Calculated properties

W3Mo5 (space group Amm2) by DFT (r2SCAN) => volume of the conventional unit cell (32 atoms) 503.7 Å³